We ran r2SCAN+rVV10 shifted to the HSE06 gap on RbLi2SeCl (I4mm) and found that its direct absorption edge (α = 1 μm⁻¹) is 4.10 eV, its theoretical onset–gap separation (E_onset − E_gap) is 0.20 eV, its direct absorption edge (α = 10 μm⁻¹) is 5.48 eV, its direct-transition absorption coefficient α(589 nm) is 0.00 per μm and its ideal solar conversion efficiency of a 0.5 micron thick PV cell without phonon-assisted absorption is 0.0 %.

We ran r2SCAN shifted to the HSE06 gap on Li4GdOsO6 (C2) and found that its direct absorption edge (α = 1 μm⁻¹) is 2.92 eV, its theoretical onset–gap separation (E_onset − E_gap) is 0.10 eV, its direct absorption edge (α = 10 μm⁻¹) is 4.33 eV, its direct-transition absorption coefficient α(589 nm) is 0.00 per μm and its ideal solar conversion efficiency of a 0.5 micron thick PV cell without phonon-assisted absorption is 3.9 %.

We ran r2SCAN shifted to the HSE06 gap on Na2ThTeO6 (R-3) and found that its direct absorption edge (α = 1 μm⁻¹) is 5.51 eV, its theoretical onset–gap separation (E_onset − E_gap) is 0.37 eV, its direct absorption edge (α = 10 μm⁻¹) is 5.84 eV, its direct-transition absorption coefficient α(589 nm) is 0.00 per μm and its ideal solar conversion efficiency of a 0.5 micron thick PV cell without phonon-assisted absorption is 0.0 %.

When Cs2Rb3NpO6 (C2/m) is calculated with r2SCAN shifted to the HSE06 gap + SOC, the direct absorption edge (α = 1 μm⁻¹) is 3.40 eV, the theoretical onset–gap separation (E_onset − E_gap) is 0.45 eV, the direct absorption edge (α = 10 μm⁻¹) is 4.58 eV, the direct-transition absorption coefficient α(589 nm) is 0.00 per μm and the ideal solar conversion efficiency of a 0.5 micron thick PV cell without phonon-assisted absorption is 2.1 %.

We ran r2SCAN+rVV10 shifted to the HSE06 gap on HfHSeBr (R3m) and found that its direct absorption edge (α = 1 μm⁻¹) is 3.01 eV, its theoretical onset–gap separation (E_onset − E_gap) is 0.32 eV, its direct absorption edge (α = 10 μm⁻¹) is 3.07 eV, its direct-transition absorption coefficient α(589 nm) is 0.00 per μm and its ideal solar conversion efficiency of a 0.5 micron thick PV cell without phonon-assisted absorption is 3.9 %.

We ran r2SCAN+rVV10 shifted to the HSE06 gap on C23H45N3O3 (P1) and found that its direct absorption edge (α = 1 μm⁻¹) is 6.53 eV, its theoretical onset–gap separation (E_onset − E_gap) is 0.15 eV, its direct absorption edge (α = 10 μm⁻¹) is 6.64 eV, its direct-transition absorption coefficient α(589 nm) is 0.00 per μm and its ideal solar conversion efficiency of a 0.5 micron thick PV cell without phonon-assisted absorption is 0.0 %.

We ran r2SCAN+rVV10 shifted to the HSE06 gap on neptunium trichloride (Cmcm) and found that its direct absorption edge (α = 1 μm⁻¹) is 3.47 eV, its theoretical onset–gap separation (E_onset − E_gap) is 0.09 eV, its direct absorption edge (α = 10 μm⁻¹) is 4.39 eV, its direct-transition absorption coefficient α(589 nm) is 0.00 per μm and its ideal solar conversion efficiency of a 0.5 micron thick PV cell without phonon-assisted absorption is 1.2 %.

When Rb2Bi2(SeO3)3F2 (Cm) is calculated with r2SCAN shifted to the HSE06 gap, the direct absorption edge (α = 1 μm⁻¹) is 4.90 eV, the theoretical onset–gap separation (E_onset − E_gap) is 0.37 eV, the direct absorption edge (α = 10 μm⁻¹) is 5.07 eV, the direct-transition absorption coefficient α(589 nm) is 0.00 per μm and the ideal solar conversion efficiency of a 0.5 micron thick PV cell without phonon-assisted absorption is 0.0 %.

We ran r2SCAN shifted to the HSE06 gap on palladium selenite (Pnma) and found that its direct absorption edge (α = 1 μm⁻¹) is 3.29 eV, its theoretical onset–gap separation (E_onset − E_gap) is 0.46 eV, its direct absorption edge (α = 10 μm⁻¹) is 3.49 eV, its direct-transition absorption coefficient α(589 nm) is 0.00 per μm and its ideal solar conversion efficiency of a 0.5 micron thick PV cell without phonon-assisted absorption is 2.1 %.

We ran r2SCAN+U shifted to the HSE06 gap on LaNiF5 (C2/c) and found that its direct absorption edge (α = 1 μm⁻¹) is 6.53 eV, its theoretical onset–gap separation (E_onset − E_gap) is 0.16 eV, its direct absorption edge (α = 10 μm⁻¹) is 7.14 eV, its direct-transition absorption coefficient α(589 nm) is 0.00 per μm and its ideal solar conversion efficiency of a 0.5 micron thick PV cell without phonon-assisted absorption is 0.0 %.

We ran r2SCAN shifted to the HSE06 gap on B4CO4 (I-4) and found that its direct absorption edge (α = 1 μm⁻¹) is 7.37 eV, its theoretical onset–gap separation (E_onset − E_gap) is 0.34 eV, its direct absorption edge (α = 10 μm⁻¹) is 8.49 eV, its direct-transition absorption coefficient α(589 nm) is 0.00 per μm and its ideal solar conversion efficiency of a 0.5 micron thick PV cell without phonon-assisted absorption is 0.0 %.

We ran r2SCAN+rVV10 shifted to the HSE06 gap on C4H4B2N20 (P-1) and found that its direct absorption edge (α = 1 μm⁻¹) is 2.98 eV, its theoretical onset–gap separation (E_onset − E_gap) is 0.07 eV, its direct absorption edge (α = 10 μm⁻¹) is 3.29 eV, its direct-transition absorption coefficient α(589 nm) is 0.00 per μm and its ideal solar conversion efficiency of a 0.5 micron thick PV cell without phonon-assisted absorption is 4.3 %.

We ran r2SCAN shifted to the HSE06 gap on BaGa2(P2O7)2 (P-1) and found that its direct absorption edge (α = 1 μm⁻¹) is 7.67 eV, its theoretical onset–gap separation (E_onset − E_gap) is 0.72 eV, its direct absorption edge (α = 10 μm⁻¹) is 8.41 eV, its direct-transition absorption coefficient α(589 nm) is 0.00 per μm and its ideal solar conversion efficiency of a 0.5 micron thick PV cell without phonon-assisted absorption is 0.0 %.

We ran r2SCAN shifted to the HSE06 gap on LaCuTa2O7Cl (P4/mmm) and found that its direct absorption edge (α = 1 μm⁻¹) is 2.87 eV, its theoretical onset–gap separation (E_onset − E_gap) is 0.06 eV, its direct absorption edge (α = 10 μm⁻¹) is 3.14 eV, its direct-transition absorption coefficient α(589 nm) is 0.00 per μm and its ideal solar conversion efficiency of a 0.5 micron thick PV cell without phonon-assisted absorption is 5.8 %.

When KNaLaNbO5 (P4/nmm) is calculated with r2SCAN shifted to the HSE06 gap, the direct absorption edge (α = 1 μm⁻¹) is 5.65 eV, the theoretical onset–gap separation (E_onset − E_gap) is 0.58 eV, the direct absorption edge (α = 10 μm⁻¹) is 5.75 eV, the direct-transition absorption coefficient α(589 nm) is 0.00 per μm and the ideal solar conversion efficiency of a 0.5 micron thick PV cell without phonon-assisted absorption is 0.0 %.

When SrLa4Si3O13 (P63) is calculated with r2SCAN shifted to the HSE06 gap, the direct absorption edge (α = 1 μm⁻¹) is 6.57 eV, the theoretical onset–gap separation (E_onset − E_gap) is 0.10 eV, the direct absorption edge (α = 10 μm⁻¹) is 7.04 eV, the direct-transition absorption coefficient α(589 nm) is 0.00 per μm and the ideal solar conversion efficiency of a 0.5 micron thick PV cell without phonon-assisted absorption is 0.0 %.